Calculated properties

formula  space group  observed  method  vibrational entropy (50 K) [J/(mol K)]  vibrational entropy (100 K) [J/(mol K)]  vibrational entropy (200 K) [J/(mol K)]  vibrational entropy (298 K) [J/(mol K)]  vibrational entropy (600 K) [J/(mol K)]  vibrational entropy (1000 K) [J/(mol K)]
Mg2OSe  Pmmn  -  r²SCAN  5.2  23.2  62.0  93.2  156.8  206.4
ScRu6P4  P-6m2  -  r²SCAN  16  70  188  279  459  596
La$_{2}$Rh$_{2}$In  #127  -  r²SCAN  52.5  119.5  200.5  249.0  336.0  399.5
picromerite (K$_{2}$Mg(SO$_{4}$)$_{2}$·6H$_{2}$O)  -  standard entropy = 536 J/(mol K) for K2Mg(SO4)2(H2O)6 (monoclinic)  r²SCAN  53  152  329  474  815  1122
Ag(C$_{4}$H$_{4}$N$_{2}$)(NO$_{2}$)  #15  -  r²SCAN+rVV10  34  85  162  220  360  494
MnGaIrO$_{6}$  #15  -  r²SCAN+U  7.2  31.5  93.6  152.1  284.4  393.3
C$_{12}$H$_{6}$MnN$_{2}$O$_{4}$  #15  -  r²SCAN+rVV10  28  82  182  270  505  745
LaPd3S4  Pm-3n  -  r²SCAN  28.0  84.8  181.6  251.2  384.0  484.8
Mn$_{2}$SnS$_{4}$  #65  -  r²SCAN  19.6  67.2  154.0  215.6  332.5  420.7
MgIn$_{2}$GeN$_{4}$  #121  -  r²SCAN  9.6  36.8  94.4  146.4  263.2  360.0
AgNiF6  R-3  -  r²SCAN+U  13.6  51.2  128.8  190.4  317.6  416.8
Rb$_{2}$ZnH$_{4}$  #62  -  r²SCAN  32.9  74.9  132.3  173.6  263.2  340.9
Rb$_{2}$PbO$_{3}$  #36  -  r²SCAN  34.2  83.4  154.8  205.2  303.0  377.4
CoNiSi  Pnma  -  r²SCAN  3.0  16.2  47.4  72.0  120.6  158.1
AgBiP$_{2}$S$_{6}$  #2  -  r²SCAN+rVV10  48  116  228  310  470  595
Fe$_{3}$(PO$_{4}$)$_{2}$(OH)$_{2}$  #14  -  r²SCAN+U  14  58  163  258  476  666